Computed values

At the r2SCAN+U shifted to the HSE06 gap level, GdMo5O8 in No. 14 shows a refractive index at long wavelengths of 2.79, an electronic permittivity of 7.78, a refractive index at 589 nm of 3.16, a birefringence at long wavelengths of 0.065, a birefringence at 589 nm of 0.252 and an onset of direct absorption at 1 per μm of 1.52 eV.
At the hybrid DFT (HSE06) level, S on Si's site next to interstitial Cl in diamond cubic Si in Fd-3m shows a transition level above valence band (+1/0) of 0.98 eV and a transition level below conduction band (+1/0) of 0.17 eV.
According to DFT (r2SCAN), Li6NpO6 in R-3m has an energy of formation of -2.50 eV/atom.
According to DFT (r2SCAN), Fe3Ni2Pd3 in No. 47 has a mean Bader basin volume (Fe) of 10.8 Å³, a mean Bader basin volume (Ni) of 11.7 Å³ and a mean Bader basin volume (Pd) of 15.8 Å³.
At the DFT (r2SCAN) level, RhPtZn6 in Pmm2 shows a field gradient Vzz (Rh) of 2.07 ×10²¹ V/m².
At the hybrid DFT (HSE06) level, Rb4As2S5 in No. 8 shows a calculated least direct gap of 3.13 eV and a calculated band gap with spin-orbit coupling of 2.99 eV.
At the r2SCAN+rVV10 with HSE06 band edges level, Fm-3m Au(100) on P63/mmc CuScO2(10-10) (remark: this method failed a lab check: a barrier's change between two metals on one substrate) shows an electron barrier of 2.35 eV and a hole barrier of 1.31 eV.
According to hybrid DFT (HSE06), PtRh2Cd in No. 65 has a volume of 15.1 Å³/atom.